## Ti2RhPd [#123]
r2SCAN meta-GGA results
states at the Fermi level per eV per atom of its element (Ti 3d): 1.21
states at the Fermi level per eV per atom of its element (Rh 4d): 0.35
states at the Fermi level per eV per atom of its element (Pd 4d): 0.25

## AgInSn3 [#12]
r2SCAN meta-GGA results
states at the Fermi level per eV per atom of its element (Ag 4d): 0.055
states at the Fermi level per eV per atom of its element (In 5s): 0.13
states at the Fermi level per eV per atom of its element (In 5p): 0.34
states at the Fermi level per eV per atom of its element (Sn 5s): 0.089
states at the Fermi level per eV per atom of its element (Sn 5p): 0.39

## NbMn2Pt9 [P4/mmm]
r2SCAN meta-GGA results
states at the Fermi level per eV per atom of its element (Nb 4d): 0.55
states at the Fermi level per eV per atom of its element (Mn 3d): 0.21
states at the Fermi level per eV per atom of its element (Pt 5d): 0.73

## Li3Ni2H7 [I4/mmm]
r2SCAN meta-GGA results
states at the Fermi level per eV per atom of its element (Ni 3d): 0.11
states at the Fermi level per eV per atom of its element (H 1s): 0.025

## Y5Fe2Se2 [#63]
r2SCAN meta-GGA results
states at the Fermi level per eV per atom of its element (Y 4d): 0.60
states at the Fermi level per eV per atom of its element (Fe 3d): 0.66
states at the Fermi level per eV per atom of its element (Se 4p): 0.060

## AgGaAl [C2/m]
r2SCAN meta-GGA results
states at the Fermi level per eV per atom of its element (Ag 4d): 0.057
states at the Fermi level per eV per atom of its element (Ga 4s): 0.10
states at the Fermi level per eV per atom of its element (Ga 4p): 0.24
states at the Fermi level per eV per atom of its element (Al 3p): 0.24

## Sr2CaPt4Sn3 [#115]
r2SCAN meta-GGA results
states at the Fermi level per eV per atom of its element (Sr 4d): 0.48
states at the Fermi level per eV per atom of its element (Ca 3d): 0.31
states at the Fermi level per eV per atom of its element (Pt 5d): 0.29
states at the Fermi level per eV per atom of its element (Sn 5s): 0.043
states at the Fermi level per eV per atom of its element (Sn 5p): 0.61

## SrAgIn6 [#123]
r2SCAN meta-GGA results
states at the Fermi level per eV per atom of its element (Sr 4d): 0.25
states at the Fermi level per eV per atom of its element (Ag 4d): 0.027
states at the Fermi level per eV per atom of its element (In 5s): 0.061
states at the Fermi level per eV per atom of its element (In 5p): 0.22

## Na3Y2PaSe6 [C2/m]
r2SCAN+rVV10 results
states at the Fermi level per eV per atom of its element (Y 4d): 0.73
states at the Fermi level per eV per atom of its element (Pa 6d): 0.48
states at the Fermi level per eV per atom of its element (Pa 5f): 2.38
states at the Fermi level per eV per atom of its element (Se 4p): 0.056

## NiPt2Se6 [C2/m]
r2SCAN+rVV10 results
states at the Fermi level per eV per atom of its element (Ni 3d): 0.14
states at the Fermi level per eV per atom of its element (Pt 5d): 0.049
states at the Fermi level per eV per atom of its element (Se 4p): 0.12

## monoclinic 1T'-tungsten telluride
r2SCAN+rVV10 results
states at the Fermi level per eV per atom of its element (W 5d): 0.16
states at the Fermi level per eV per atom of its element (Te 5s): 0.001
states at the Fermi level per eV per atom of its element (Te 5p): 0.11

## La4RuSb [#11]
r2SCAN meta-GGA results
states at the Fermi level per eV per atom of its element (La 5d): 0.82
states at the Fermi level per eV per atom of its element (La 4f): 0.083
states at the Fermi level per eV per atom of its element (Ru 4d): 0.28
states at the Fermi level per eV per atom of its element (Sb 5s): 0.012
states at the Fermi level per eV per atom of its element (Sb 5p): 0.15

## Ba5SiAt4 [I4/m]
r2SCAN+rVV10 results
states at the Fermi level per eV per atom of its element (Ba 5d): 0.87
states at the Fermi level per eV per atom of its element (Si 3p): 0.12
states at the Fermi level per eV per atom of its element (At 6p): 0.038

## La4GeTe3 [Cmmm]
r2SCAN+rVV10 results
states at the Fermi level per eV per atom of its element (La 5d): 0.62
states at the Fermi level per eV per atom of its element (La 4f): 0.10
states at the Fermi level per eV per atom of its element (Ge 4s): 0.002
states at the Fermi level per eV per atom of its element (Ge 4p): 0.11
states at the Fermi level per eV per atom of its element (Te 5s): 0.002
states at the Fermi level per eV per atom of its element (Te 5p): 0.062

## CaSnP [#129]
r2SCAN+rVV10 results
states at the Fermi level per eV per atom of its element (Ca 3d): 0.075
states at the Fermi level per eV per atom of its element (Sn 5s): 0.042
states at the Fermi level per eV per atom of its element (Sn 5p): 0.30
states at the Fermi level per eV per atom of its element (P 3p): 0.23

## Sc2Mg3 [#123]
r2SCAN meta-GGA results
states at the Fermi level per eV per atom of its element (Sc 3d): 1.08